Computed values

crystal & space group & system & method & calculated E$_{gap}$ [eV] & experiment \\
\hline
(10$\bar{1}$1)-oriented Au$_{3}$Ba$_{4}$ surface & #166 & 9.4 Å thick & SCAN+rVV10 & 0.00 & - \\
InIBr2 & C2/m & - & HSE & 2.97 & - \\
LaTaO4 & C2/c & - & DD-RSH-CAM with spin-orbit coupling & 6.94 & - \\
rock-salt LaO & - & +3% biaxial strain in (001), no Poisson relaxation & LAK & 0.00 & unstrained LaO (NaCl type, Fm-3m): band gap 0 eV (metallic, no gap) \\
Ag$_{2}$Be$_{2}$S$_{5}$Sn & #9 & - & r2SCAN+rVV10 & 1.33 & - \\
O$_{8}$Pb$_{2}$Pt$_{3}$ & #12 & - & HSE & 2.05 & - \\
GeLaS$_{3}$ & #14 & - & HSE & 2.90 & - \\
LaO$_{8}$Ta$_{2}$Y & #82 & - & HSE & 6.15 & - \\